| compound | symmetry | method | result |
|---|---|---|---|
| InTa2WSe6 | P-6, No. 174 | r2SCAN+rVV10 | volume of the conventional unit cell 244.5 Å³; number of atoms in the cell 10 |
| strontium peroxide | Pa-3, No. 205 | vdW-DF-C09 | unit-cell volume (12 atoms) 187.9 Å³ |